Calculated properties

## CuPd<sub>6</sub>Mg [P4/mmm, #123]
r2SCAN results
interband ε2 (3 eV): 9.4
interband ε2 (5 eV): 5.6

## Ru<sub>2</sub>CaAsP [I4mm, #107]
r2SCAN results
unscreened plasma energy of free electrons: 3.96 eV
least unscreened plasma energy over polarisations: 3.59 eV
lowest plasmon: 20.06 eV
sunlight absorbed by an opaque piece: 52 %
daylight through a 10 nm film: 28 %
width of hyperbolic range: 0.00 eV

## Ru<sub>2</sub>Ni<sub>7</sub>La<sub>3</sub> [R-3m, #166]
r2SCAN results
elastic constant (C11): 194 GPa
elastic constant (C33): 199 GPa

## Mn<sub>2</sub>P<sub>3</sub>O<sub>12</sub> [R-3, #148]
r2SCAN+U results
density: 3.24 g/cm³

## CuNi<sub>4</sub>Mn [P2<sub>1</sub>/m, #11]
r2SCAN+SOC results
orbital moments (spins along b, Cu): 0.003 μB

## Pd<sub>4</sub>MoNb [Pmmm, #47]
r2SCAN results
shear modulus: 93.4 GPa
Young's modulus: 246 GPa
Poisson ratio: 0.32
density: 11.2 g/cm³
hydrostatic bulk modulus: 226 GPa
universal anisotropy index: 0.88

## RbCuFeP<sub>2</sub>O<sub>8</sub> [P2<sub>1</sub>/c, #14]
r2SCAN+U results
energy above hull: 0.0 meV/atom
density: 3.95 g/cm³

## TiZrHf<sub>2</sub>N [P4/mmm, #123]
r2SCAN results
plasma frequency: 2.84 eV
rms Fermi velocity: 3.07 ×10⁵ m/s
resistivity times mean free path: 19.6 ×10⁻¹⁶ Ω m²
lowest plasma frequency: 2.83 eV
highest plasma frequency: 2.84 eV
resistivity times mean free path along best axis: 19.4 ×10⁻¹⁶ Ω m²

## Y3RhIr2 [P4/mmm]
r2SCAN results
wavelength (dip in reflectance): 480 nm
reflectance (dip in reflectance): 30 %

## MAB phase AlMn<sub>2</sub>B<sub>2</sub>
r2SCAN results
density: 5.49 g/cm³
energy above competing phases: -12 meV/atom
cohesive energy: 4.88 eV/atom
states at Fermi level: 0.36 per eV per atom

## Pd<sub>7</sub>Np [Fm-3m, #225], (100) surface
PBEsol results
surface energy: 1.76 J/m²

## Ca4Ir7As6 [Im-3m]
r2SCAN results
field gradient Vzz (Ca): 5.85 ×10²¹ V/m²
field gradient's asymmetry (Ca): 0.00
quadrupole coupling size (Ca): 5.77 MHz
highest NQR line (Ca): 1.24 MHz
field gradient Vzz (As): 3.08 ×10²¹ V/m²
field gradient's asymmetry (As): 0.00

## Ti<sub>3</sub>AlN<sub>2</sub> MAX phase
r2SCAN results
nearest neighbours (Ti–N): 2.07 Å
nearest neighbours (Al–Ti): 2.82 Å

## SnGe<sub>3</sub>S<sub>4</sub> [Pm, #6], 300 K
r2SCAN+rVV10 results
median speed (heat carriers along the best direction): 1.7 km/s
median lifetime (heat carriers along the best direction): 8.6 ps

## chalcopyrite ZnSiAs<sub>2</sub>
r2SCAN+rVV10 results
magnetic moment: 0.00 μB per atom

## MgLa<sub>2</sub>H<sub>8</sub> [Immm, #71]
r2SCAN results
distance to the next valence band: 0.68 eV